Computed values

Task: estimate the r²SCAN+rVV10 result for KLiSbBr₆ (P312).
Answer: unit cell volume (Z = 1) 293.4 Å³

Q: What does DFT-r2SCAN give for Ti₃PtO (I4/mcm)?
A: The unit cell volume is 271.6 Å³ and the number of formula units Z is 4.

Task: estimate the DFT-PBEsol result for AgLuTe₂ (R3̄m).
Answer: unit cell volume (hexagonal axes) 323.5 Å³ and number of formula units Z 3

Q: What does r²SCAN+D3(BJ) give for ilmenite CdSnO₃?
A: The unit cell volume (hexagonal axes) is 386.4 Å³ and the number of formula units Z is 6.

Task: estimate the DFT-PBEsol result for Hf₃As₂S₃ (P6̄2m).
Answer: unit cell volume 158.3 Å³, number of formula units Z 1 and volume per atom 19.79 Å³

Q: What does DFT-r2SCAN give for Sc₄Pt₇Ga₆ (Im3̄m)?
A: The unit cell volume is 558.3 Å³ and the number of atoms in the cell is 34.

Q: What does rVV10 give for C₂H₇NS (Cc)?
A: The unit cell volume (Z = 4) is 418.0 Å³.

Q: What does r²SCAN+rVV10 give for Nb₂WMo₂O₁₄ (Cm)?
A: The unit cell volume (38 atoms) is 502.0 Å³ and the volume per atom is 13.21 Å³.

Task: estimate the DFT-PBEsol result for YScAl₂O₆ (R3̄).
Answer: unit cell volume (hexagonal axes, Z = 3) 349.9 Å³ and volume per atom 11.66 Å³

Task: estimate the PET-OMAD-S (machine-learned potential) result for SrZrSb₂ (R3̄m).
Answer: unit cell volume (hexagonal axes) 350.2 Å³ and number of atoms in the cell 12

Task: estimate the DFT-r2SCAN result for Ti2AlGeSi2 (Amm2).
Answer: unit cell volume (Z = 2) 179.2 Å³

Q: What does DFT-r2SCAN give for ScCr2Ge2 (I4/mmm)?
A: The unit cell volume (Z = 2) is 168.6 Å³.

Q: What does r²SCAN+rVV10 give for Ba₃S₄I₂ (C2/m)?
A: The unit cell volume is 642.6 Å³ and the number of formula units Z is 2.

Task: estimate the PET-OMAD-S (machine-learned potential) result for Tl2HgSiSe4 (I-42m).
Answer: unit cell volume 493.4 Å³, number of formula units Z 2 and volume per atom 30.84 Å³

Task: estimate the DFT-r2SCAN result for KZr₂N₃ (R3m).
Answer: unit cell volume (hexagonal axes) 255.6 Å³ and number of atoms in the cell 18

Q: What does r²SCAN+rVV10 give for C₁₄H₈N₄S₆ (P1̄)?
A: The unit cell volume (Z = 2) is 833.9 Å³.

Task: estimate the DFT-r2SCAN result for VZnAl₂ (P4/mmm).
Answer: unit cell volume (Z = 1) 57.72 Å³

Q: What does PET-OMAD-S (machine-learned potential) give for In3P2N (P3m1)?
A: The unit cell volume is 131.5 Å³ and the number of atoms in the cell is 6.

Q: What does DFT-PBEsol give for SrAg₄Zn (P6̄m2)?
A: The unit cell volume (6 atoms) is 122.4 Å³.

Task: estimate the DFT-r2SCAN result for Ba₃Sr₂Ge₃ (I4̄2m).
Answer: unit cell volume (32 atoms) 1151 Å³

Q: What does PET-OMat-S (machine-learned potential) give for MoMn3Pd12 (P4/mmm)?
A: The unit cell volume (16 atoms) is 241.6 Å³.

Task: estimate the DFT-PBE result for ZrSc₇N₈ (Fm3̄m).
Answer: unit cell volume (64 atoms) 735.5 Å³

Q: What does r²SCAN+D3(BJ) give for Mo3WSe8 (Cm)?
A: The unit cell volume is 491.3 Å³, the number of formula units Z is 2 and the volume per atom is 20.47 Å³.

Q: What does r²SCAN+rVV10 give for spinel Y₂ZnSe₄?
A: The unit cell volume is 1486 Å³, the number of atoms in the cell is 56 and the volume per atom is 26.54 Å³.

Q: What does DFT-r2SCAN give for Ti2TaRe3 (P4/mmm)?
A: The unit cell volume is 92.34 Å³ and the number of formula units Z is 1.

Q: What does DFT-PBE give for UAuSi (P6̄m2)?
A: The unit cell volume is 62.04 Å³ and the number of atoms in the cell is 3.

Q: What does DFT-r2SCAN give for Y₂Cu₂Tl (Cmmm)?
A: The unit cell volume (Z = 2) is 215.0 Å³.

Task: estimate the HISS result for Zn₄S₃Te (Amm2).
Answer: unit cell volume 347.0 Å³ and number of formula units Z 2

Q: What does rigid-ion Morse (force field) give for MgZnO₂ (Pmc2₁)?
A: The unit cell volume (8 atoms) is 94.80 Å³ and the volume per atom is 11.85 Å³.

Q: What does DFT-r2SCAN give for EuNi₂Ga₃ (P6/mmm)?
A: The unit cell volume (Z = 1) is 96.54 Å³.

Task: estimate the r²SCAN+rVV10 result for ReW₂S₂Se₄ (P3m1).
Answer: unit cell volume (9 atoms) 186.3 Å³

Q: What does SevenNet-l3i5 (machine-learned potential) give for AgIn₄AlSe₈ (P4̄2m)?
A: The unit cell volume (14 atoms) is 412.2 Å³ and the volume per atom is 29.44 Å³.